Simulation summary

r2SCAN+SOC predicts that electrons in RbCdAuS2 (Pcca) has a 300 K Seebeck coefficient when doped to 1e+18 carriers per cubic centimeter of -442 uV/K, a 300 K Seebeck coefficient when doped to 1e+19 carriers per cubic centimeter of -248 uV/K and a 300 K Seebeck coefficient when doped to 1e+20 carriers per cubic centimeter of -85 uV/K.
r2SCAN+SOC gives holes in Cu3ScS3 (R-3) (remark: The undoped crystal's own electrons and holes change the coefficient by 10 μV/K or more up to 10¹⁸ per cm³ at 900 K, and the second set's often at heavier doping and lower temperature too. Those values hang on the gap, and on giving electrons and holes the same relaxation time. r2SCAN usually makes a gap too narrow. HSE06 gives these bands a gap of 1.95 eV) a 300 K Seebeck coefficient when doped to 1e+18 carriers per cubic centimeter of 536 uV/K, a 300 K Seebeck coefficient when doped to 1e+19 carriers per cubic centimeter of 341 uV/K, a 300 K Seebeck coefficient when doped to 1e+20 carriers per cubic centimeter of 171 uV/K and a 300 K Seebeck coefficient when doped to 1e+21 carriers per cubic centimeter of 72 uV/K.